MoPd<sub>12</sub> (Im-3)
functional: DFT (r2SCAN)
total spin moment per formula unit: 0.00 μB

LaCrSi<sub>2</sub> (Cmcm)
functional: DFT (PBEsol)
remark: not the ground state
total magnetic moment: 1.04 μB/formula unit

LuNiP (Pnma)
functional: DFT (PBE)
magnetic moment per formula unit: 0.00 μB

Bi<sub>2</sub>RuFeO<sub>6</sub> (Cm)
functional: DFT (r2SCAN)
remark: another spin order may be lower
net moment per formula unit: 6.0 μB